Simulation summary

r2SCAN predicts that hexagonal IrSc6Se2 [P-62m, No. 189] has an EFG Vzz (Se) of -4.06 ×10²¹ V/m² and a selenium electric field gradient (EFG) asymmetry parameter of 0.00.
r2SCAN with HSE06 band edges predicts that Mg on Sc's site in Ni2Sc2O7 [Fd-3m] (in equilibrium with the phases into which the crystal would decompose) (remark: further charges may be stable) has a formation energy (charge +3, Fermi level at VBM) of 1.40 eV, a formation energy (charge +2, Fermi level at VBM) of 1.62 eV, a formation energy (charge +1, Fermi level at VBM) of 1.39 eV, a formation energy (charge 0, Fermi level at VBM) of 1.30 eV and a formation energy (charge -1, Fermi level at VBM) of 2.07 eV.